- BaMg2Au4Zn (space group R-3m): r²SCAN distance to the convex hull 83 meV per atom, E_coh 3.13 eV/atom, DOS at the Fermi level 0.40 per eV per atom, bare Sommerfeld coefficient 7.52 mJ/(mol K²), theoretical density 9.93 g/cm3, formation energy per atom including spin-orbit coupling -0.553 eV/atom
- La4Ni3Sn (space group Pmm2): r²SCAN distance to the convex hull 80 meV per atom, E_coh 4.50 eV/atom, DOS at the Fermi level 0.81 per eV per atom, bare Sommerfeld coefficient 15.28 mJ/(mol K²), theoretical density 7.03 g/cm3, formation energy per atom including spin-orbit coupling -0.389 eV/atom
- Hf4FeBi2 (space group I4/mcm): r²SCAN distance to the convex hull 0.0 meV per atom, E_coh 5.23 eV/atom, DOS at the Fermi level 0.58 per eV per atom, bare Sommerfeld coefficient 9.66 mJ/(mol K²), theoretical density 12.48 g/cm3, formation energy per atom including spin-orbit coupling -0.261 eV/atom
- YPd4CuSn2 (space group R-3m): r²SCAN distance to the convex hull 59 meV per atom, E_coh 4.46 eV/atom, DOS at the Fermi level 0.43 per eV per atom, bare Sommerfeld coefficient 8.00 mJ/(mol K²), theoretical density 9.62 g/cm3, formation energy per atom including spin-orbit coupling -0.590 eV/atom
- Cu3AgAl2 (space group C2/c): r²SCAN distance to the convex hull 90 meV per atom, E_coh 3.73 eV/atom, DOS at the Fermi level 0.21 per eV per atom, bare Sommerfeld coefficient 2.94 mJ/(mol K²), theoretical density 7.28 g/cm3
- SrNi2Zn2 (space group Fddd): r²SCAN distance to the convex hull 85 meV per atom, E_coh 2.95 eV/atom, DOS at the Fermi level 0.44 per eV per atom, bare Sommerfeld coefficient 5.15 mJ/(mol K²), theoretical density 6.18 g/cm3
- HfIrGe (space group Pnma): r²SCAN distance to the convex hull 0.0 meV per atom, E_coh 6.68 eV/atom, DOS at the Fermi level 0.58 per eV per atom, bare Sommerfeld coefficient 4.11 mJ/(mol K²), theoretical density 14.93 g/cm3, formation energy per atom including spin-orbit coupling -0.892 eV/atom
- Ti5Sn3B (space group P63/mcm): r²SCAN distance to the convex hull 0.0 meV per atom, E_coh 4.92 eV/atom, DOS at the Fermi level 0.73 per eV per atom, bare Sommerfeld coefficient 15.57 mJ/(mol K²), theoretical density 6.55 g/cm3, formation energy per atom including spin-orbit coupling -0.540 eV/atom